Calculated properties

r²SCAN gives the (010) surface of Ag3SbS4 [Pmn21] (ending in 2 S over 2 Ag) a surface energy of 0.17 J/m².
HSE predicts that the barium lutetium copper oxide Ba2LuCuO4 [P4/mmm] has a calculated band gap of 3.20 eV.